{"compound": "orthorhombic F₆Hg₂Re", "space_group": "Cmmm", "method": "r2SCAN+rVV10", "energy above hull [meV/atom]": 8, "cohesive energy [eV/atom]": 3.55, "states at Fermi level [per eV per atom]": 0.15, "unenhanced Sommerfeld coefficient [mJ/(mol K²)]": 3.06, "density [g/cm³]": 8.05, "formation energy with spin-orbit coupling [eV/atom]": -1.892}